Calculated properties

With DFT-HSE06, we obtain for SnCa₁₁Sb₉ in No. 45 a calculated E_gap of 0.0 eV.

Calculations on FeMnSbO₆ in No. 102 with r²SCAN+U yield an energy above hull (E_hull) of 8 meV atom⁻¹, a volumetric mass density of 5.79 g/cm^3 and a DFT+SOC formation energy of -1.728 eV/atom.

Calculations on Hg₅ZnSe₄Te₂ in No. 156 with PET-OMAD-S (machine-learned potential) yield a lowest zone-center optical phonon frequency (negative if imaginary) of 13.09 cm^-1.

Calculations on MoW₁₄Zr in No. 65 with DFT-r2SCAN yield a real part of the relative permittivity at 633 nm of -0.53 and an imaginary part of the relative permittivity at 633 nm of 26.

Calculations on the (111) surface of Ag2CuVTe4 in P-42m (ending in Ag2Cu over 3 Te, from the bulk band edges) with DFT-HSE06 yield a CBM depth below vacuum of 4.9 eV.

Calculations on Ga₂CuAsTe₂ in No. 119 with DFT-r2SCAN yield a heat of formation of -0.4 eV/atom.

Calculations on CuCa₂Ge₃ in No. 69 with DFT-r2SCAN yield a maximum ρλ over the transport axes of 106 ×10⁻¹⁶ Ω m².

With r²SCAN+rVV10, we obtain for an interstitial chlorine atom in In₄As₃P in No. 25 (remark: may include the filling of a band) a binding energy Eb of one inserted Cl atom of -1.24 eV.

Calculations on Pt₄MnLa₂Sb₃ in No. 115 with DFT-r2SCAN yield a DOS at the Fermi level (SOC included) of 0.44 per eV per atom.

With r²SCAN+rVV10, we obtain for Ga₅CuTe₈ in No. 111 an EFG Vzz (Cu) of -1.22 ×10²¹ V/m², an EFG asymmetry (Cu) of 0.00, a magnitude of the Cu quadrupole coupling constant of 6.47 MHz and a frequency of the uppermost Cu NQR line of 3.24 MHz.

Calculations on TaNaN₂ in No. 166 with DFT-r2SCAN yield a m*_DOS (electrons) of 1.7 mₑ, an effective density of states in the conduction band at 300 K of 5.6e+19 cm⁻³, an energy separation to the next conduction band of 2.82 eV, a mh* of 0.44 mₑ, a mh* (DOS) of 1.5 mₑ and an effective density of states in the valence band at 300 K of 4.8e+19 cm⁻³.

With r²SCAN+U, we obtain for V₂LuO₆ in No. 2 a maximum local moment m_max of 0.70 μB and a μ0M of 0.00 T.

Calculations on Rh₅Sr₂B₄ in No. 69 with DFT-r2SCAN yield a percentage change in lattice constant a for a volume change of 1% of 0.31, a percentage b-axis strain at 1% volumetric strain of 0.44 and a % change in c per 1% change in cell volume of 0.25.

With DFT-r2SCAN, we obtain for the (112̄0) surface plane of FeLa₃SiS₇ in No. 173 (outermost layer half a layer of Fe₂Si₂S₂, subsurface 2 S) a tensile surface stress τ averaged over in-plane directions of 0.3 N/m.

With DFT-r2SCAN, we obtain for the 189Os Mössbauer spectrum of K2BaOsO5 in Immm an Os Mössbauer isomer shift with respect to the ¹⁸⁹Ir source of -0.83 mm/s.

Calculations on Y₈Ge₃SbTe₄ in No. 166 with r²SCAN+rVV10 (remark: metallic, and in good metals electrons carry most of the heat) yield a B/G ratio of 1.51, a longitudinal acoustic velocity of 4.65 km s⁻¹, a transverse speed of sound of 2.75 km s⁻¹, a vm of 3.05 km s⁻¹, a T_Debye of 299 K and a minimal lattice thermal conductivity (k_min) of 0.61 W/m-K.

With DFT-r2SCAN, we obtain for Hf3Ir2Si3 in Cmcm a bare intraband plasma frequency ħω_p of 3.38 eV, a smallest principal Drude plasma energy ħω_p of 3.30 eV, a first (lowest) plasmon energy of 20.74 eV, an opaque-surface solar absorptance α_sol of 51 %, a luminous transmittance T_lum for a 10 nm thin film of 27 % and a width of the hyperbolic frequency range of 0.00 eV.

With DFT-r2SCAN, we obtain for LuNiO3 in Pnma a volumetric mass density of 9.17 g/cm^3, an E_compound − E_competing phases of -26 meV atom⁻¹ and a cohesive energy per atom of 6.00 eV/atom.

With DFT-r2SCAN, we obtain for CuSrSbS₃ in No. 55 an energy above hull (E_hull) of 3 meV atom⁻¹, a cohesive energy per atom of 3.90 eV/atom, a volumetric mass density of 4.34 g/cm^3 and a DFT+SOC formation energy of -1.046 eV/atom.

Calculations on fluorine incorporated on the sulfur sublattice in YPS₄ in No. 142 (Wyckoff position 32g (0.09, 0.11, 0.0), chemical potential limit giving the lowest defect formation energy) with r²SCAN with HSE06 band edges yield an energy of formation for net charge +1 with the electron chemical potential at the VBM of -0.34 eV, an energy of formation for net charge 0 with the electron chemical potential at the VBM of 1.63 eV and an energy of formation for net charge -1 with the electron chemical potential at the VBM of 3.15 eV.

With r²SCANh, we obtain for Na₂Zn₃Se₄O₁₂ in No. 15 a heat of formation of -1.3 eV/atom.

Calculations on Ge substituting for As (next to 4 Y and 2 Zr) in Y3ZrAs4 in Cmmm (1 in 16) with PET-MAD-S 1.6 (machine-learned potential) yield a substitution energy E_sub of 1.4 eV.

Calculations on AgKSO₄ in No. 82 with PBEsol+D3(BJ) yield a calculated E_gap of 2.8 eV.

With DD-RSH-CAM, we obtain for lithium incorporated on the magnesium sublattice in Ga₂MgBa₂P₄ in No. 12 a (-1/+1) CTL above the VBM of 0.64 eV and a (-1/+1) CTL below the CBM of 0.33 eV.

With DFT-r2SCAN, we obtain for Sn₂RhZr₆ in No. 189 an ε2^inter(3 eV) of 12 and an ε2^inter(5 eV) of 9.8.

With HSE06+BSE, we obtain for BaAl2O4 in P6322 (-1.2% uniaxial strain along [0001]) a n_BSE(589 nm) of 1.793. Experimentally, unstrained BaAl2O4 (P63) has a refractive index of 1.683 (at 589 nm).

Calculations on CrV₂S₄Se₂ in No. 156 with rev-vdW-DF2 (remark: doubtful: the moment doesn't fit the electron count, so bands are partly filled on this k-mesh) yield a calculated highest occupied to lowest unoccupied eigenvalue gap of 0.000 eV.

With mTASK, we obtain for InVF₃ in No. 221 a magnetic moment per atom of 0.0 μB/atom.

Calculations on Pd₃NiZr₃As₄ in No. 6 with DFT-r2SCAN (remark: metallic, and in good metals electrons carry most of the heat) yield a B/G ratio of 2.45, a longitudinal acoustic velocity of 5.09 km s⁻¹, a transverse speed of sound of 2.62 km s⁻¹, a vm of 2.93 km s⁻¹, a T_Debye of 334 K and a minimal lattice thermal conductivity (k_min) of 0.84 W/m-K.

With r²SCAN+rVV10, we obtain for Hg₅TeSe₄ in No. 156 a shear modulus μ of 11.7 GPa, a Young's modulus (Y) of 32.5 GPa, a Poisson's ratio of 0.39, a volumetric mass density of 7.97 g/cm^3, a B of 49.9 GPa and an A^U of 0.46.

Calculations on an interstitial lithium atom in Bi₂S₆O₂₁ in No. 2 (under the most favorable growth conditions for the defect) with r²SCAN with HSE06 band edges (remark: further charges may be stable) yield an energy of formation for net charge +1 with the electron chemical potential at the VBM of -2.21 eV.

Calculations on Mn2SnSe4 in Pnma with r²SCAN+rVV10 yield a m*_DOS (electrons) of 1.5 mₑ, an effective density of states in the conduction band at 300 K of 4.5e+19 cm⁻³, an energy separation to the next conduction band of the same spin of 0.17 eV, a mh* of 0.84 mₑ, a mh* (DOS) of 1.7 mₑ and an effective density of states in the valence band at 300 K of 5.3e+19 cm⁻³.